r²SCAN run on tristrontium tungstate [P21/c, no. 14] finished: cell volume V = 295.0 Å³, number of formula units Z = 2, volume per atom = 14.75 Å³